crystal	space group	case	functional	result
C16H16N2O4Se	C2/c, No. 15	-	r²SCAN+rVV10	calculated least direct gap 1.90 eV
ordered AgTe1.5S0.5	Cc, No. 9	(100) facet, Ag termination above AgTe and, on the other side, Te2S termination above AgTe	r²SCAN+rVV10	mean surface energy 0.40 J/m²; mean tensile surface stress averaged over directions 0.1 N/m
CaHPO4·2H2O	Cc	-	r²SCAN+rVV10	highest phonon frequency 3637 cm-1; highest longitudinal phonon frequency at gamma 3637 cm-1; mean phonon frequency 922 cm-1; Debye temperature of the mean phonon frequency 1769 K; widest phonon gap 1281 cm-1; zero point energy 171.5 meV/atom
La2Ir5Zn5	Pmmm	-	r2SCAN	width of hyperbolic range 0.00 eV; mean interband ε2 from 800 to 2500 nm 38